DFT results

Na$_{5}$InTe$_{3}$ (Pnma) | r2SCAN+rVV10 | unit cell volume: 1093 Å³ | number of formula units Z: 4
AgZn$_{2}$GaS$_{4}$ (I$\bar{4}$2m) | LDA | unit cell volume (16 atoms): 311.5 Å³
Bi5CoFe4O15 (P1) | r²SCAN | unit cell volume (25 atoms): 335.0 Å³ | volume per atom: 13.40 Å³
NbWMoS6 (Cm) | r2SCAN+D3(BJ) | unit cell volume: 328.3 Å³ | number of formula units Z: 2 | volume per atom: 18.24 Å³